orthorhombic Al1 B4 Mn2 W1 [Pmmm] was studied in BEEF-vdW, where its unit-cell volume (8 atoms) equals 74.34 Å³.